Os5LaB4 (P2/m); DFT-PBE; volume of the unit cell (10 atoms): 127.5 Å³